When MgPtAl2 (space group Cmcm) is calculated with r2SCAN meta-GGA, the width of the photon-energy range with hyperbolic dispersion is 0.00 eV and the average interband dielectric loss factor ε″ over the 800–2500 nm band is 29.